DFT results

Q: What does GAM give for V2W3 (space group R-3m, no. 166)?
A: The cell volume (hexagonal axes) is 223.0 Å³ and the number of formula units Z is 3.

Q: What does r2SCAN+rVV10 give for BaIn2P2 (space group P21/c)?
A: The cell volume is 548.8 Å³, the number of formula units Z is 4 and the volume per atom is 27.44 Å³.

Task: estimate the DFT (r2SCAN) result for NaIn2TiCl6 (space group R-3, no. 148).
Answer: cell volume (hexagonal axes) 786.7 Å³ and number of atoms in the cell 30

Q: What does r2SCAN+rVV10 give for Mg20Sb13 (space group P-1, no. 2)?
A: The cell volume is 1924 Å³ and the number of formula units Z is 2.